{"formula": "CuMnI4", "sg": "I-4", "xc": "r2SCAN+U+rVV10", "theoretical whole band gap of the insulating spin [eV]": 3.24}
{"formula": "SrAlF6", "sg": "Fm-3m", "xc": "DFT (r2SCAN)", "theoretical whole band gap of the insulating spin [eV]": 8.44}
{"formula": "RbPu2Cl5", "sg": "I4/mcm", "xc": "r2SCAN+rVV10", "theoretical whole band gap of the insulating spin [eV]": 5.88}
{"formula": "Li2Cu2F5", "sg": "P21/m", "xc": "DFT (r2SCAN)", "theoretical whole band gap of the insulating spin [eV]": 2.72}